## V2WTaS8 in P3m1
rVV10 results
conventional cell volume: 224.2 Å³
number of formula units Z: 1

## Ta4RhSn in I422
SOGGA11 results
volume of the conventional unit cell: 225.6 Å³
number of atoms in the cell: 12

## NbInO4 in P2/c
LDA results
cell volume (Z = 2): 140.5 Å³
volume per atom: 11.71 Å³

## Sr2SeBr2 in C2/m
PET-MAD-S 1.6+D3(BJ) (machine-learned potential) results
conventional cell volume: 338.7 Å³
number of formula units Z: 2
volume per atom: 33.87 Å³

## BiRaO2I in Cmcm
r2SCAN+rVV10 results
unit cell volume: 524.2 Å³
number of atoms in the cell: 20

## GaSc2P3 in P-6m2
MACE-MPA-0 (machine-learned potential) results
cell volume: 111.2 Å³
number of formula units Z: 1

## InNiDy in P-62m
r²SCAN results
unit-cell volume (Z = 3): 178.0 Å³
volume per atom: 19.78 Å³

## RuCoSi4 in P4/mmm
PBEsol results
unit cell volume: 81.35 Å³
number of atoms in the cell: 6
volume per atom: 13.56 Å³

## rutile VO2 in P42/mnm
CHGNet 0.3.0 (machine-learned potential) results
remark: doubtful: it relaxed to a cell whose proportions differ from the given one's by over 8%
unit cell volume: 61.83 Å³
number of formula units Z: 2
volume per atom: 10.31 Å³

## Pt3PdGeSi3 in Pm
r²SCAN results
cell volume (8 atoms): 122.9 Å³
volume per atom: 15.36 Å³

## ZnPt3Ca2 in R-3m
PET-OMAD-S (machine-learned potential) results
volume of the conventional unit cell (hexagonal axes, Z = 3): 324.6 Å³

## Pb3SnSSe3 in R3m
PET-OMat-S (machine-learned potential) results
unit cell volume (hexagonal axes, Z = 3): 689.2 Å³

## Cu2Ge in P4/nmm
r²SCAN results
volume of the unit cell: 81.42 Å³
number of formula units Z: 2

## SnAu2Ga2 in P3m1
r²SCAN results
cell volume V (5 atoms): 106.5 Å³

## Cr2ZrN3 in I4/mmm
r²SCAN results
remark: not the ground state
unit cell volume: 123.0 Å³
number of formula units Z: 2

## Sr2In2S5 in Ima2
SevenNet-0 (machine-learned potential) results
conventional cell volume: 962.9 Å³
number of formula units Z: 4

## Pt4Sr2SiAs2 in I-4m2
r²SCAN results
unit cell volume (18 atoms): 364.1 Å³

## Hf7Sn8GeO32 in Fmmm
r2SCANh results
cell volume V: 2312 Å³
number of atoms in the cell: 192
volume per atom: 12.04 Å³

## Al9Co2K in P6/mmm
optB88-vdW results
unit-cell volume: 212.5 Å³
number of formula units Z: 1
volume per atom: 17.71 Å³

## Au2Pd3Mn2 in C2/m
r²SCAN results
conventional cell volume (14 atoms): 219.2 Å³
volume per atom: 15.66 Å³

## C3Si5 in P3m1
PET-MAD-S 1.6 (machine-learned potential) results
unit cell volume: 92.21 Å³
number of atoms in the cell: 8

## PbInTi6 in P4/mmm
r²SCAN results
cell volume V: 148.1 Å³
number of formula units Z: 1

## InLiTe2 in P-3m1
revTPSS results
cell volume V (Z = 1): 106.8 Å³

## GaB4As3P2 in R3m
GFN1-xTB (tight binding) results
volume of the conventional unit cell (hexagonal axes): 434.1 Å³
number of atoms in the cell: 30

## Zn2Te3O8 in C2/c
r2SCAN0 results
conventional cell volume (52 atoms): 758.7 Å³

## Au4Ca4As3P in Cm
PET-OMat-S+D3(BJ) (machine-learned potential) results
unit cell volume: 509.2 Å³
number of formula units Z: 2
volume per atom: 21.22 Å³

## Ga(NH2)Te in Cmc21
HSE06+D3 results
volume of the conventional unit cell: 311.8 Å³
number of formula units Z: 4
volume per atom: 15.59 Å³

## Pb4H6Cl10Si4 in P-1
rVV10 results
volume of the conventional unit cell: 605.0 Å³
number of atoms in the cell: 24

## NiSiP2 in R3m
PBEsol results
unit cell volume (hexagonal axes, 12 atoms): 198.4 Å³

## BiTiSr2S6 in R-3
MACE-MPA-0 (machine-learned potential) results
volume of the unit cell (hexagonal axes, 30 atoms): 747.0 Å³

## Ni3MnCo4B4 in Amm2
PBEsol results
volume of the unit cell: 204.7 Å³
number of atoms in the cell: 24

## Ca2Sr2IBr7 in Cm
HSE06+D3 results
cell volume V: 897.6 Å³
number of formula units Z: 2